First-principles data

According to r²SCAN+rVV10, tetragonal C₁₂H₈CdN₂O₄S in P-42₁m has a hole eff. mass (ab plane) of 1.4 m_e.
At the r²SCAN+rVV10 level, C12H7FO3 in P-1 shows a hole effective mass at 2 degrees from the crystallographic a direction of 2.1 m_e and an effective mass of holes at 6° to the b-axis of 11 m_e.
At the r²SCAN+rVV10 level, C11H18Cl3N2NbO2 in P-1 shows a m_h* (∥ b) of 3.6 m_e.
According to r2SCAN, tetragonal Pr₄Si₂O₇Se₃ in I4₁/amd has a hole eff. mass (ab plane) of 1.4 m_e and a hole effective mass along [001] of 0.97 m_e.
At the r²SCAN+rVV10 level, tetragonal Tl₂CeSe₂Cl₂ in I4/mmm shows a hole eff. mass (ab plane) of 0.32 m_e.
At the r²SCAN+rVV10 level, monoclinic YInTe₂ in P2/m shows a m_h* (8° from c) of 0.24 m_e, a m_h* (∥ b) of 0.36 m_e and a hole effective mass at 8° from the normal to the bc plane of 1.6 m_e.
At the r²SCAN+U+rVV10 level, tetragonal Cs₂MnICl₆ in I4/mmm shows a hole eff. mass (ab plane) of 0.80 m_e and a hole effective mass along [001] of 32 m_e.
According to r²SCAN+rVV10, trigonal RbMgAsI₆ in P312 has a hole eff. mass (ab plane) of 6.6 m_e and a hole effective mass along [001] of 27 m_e.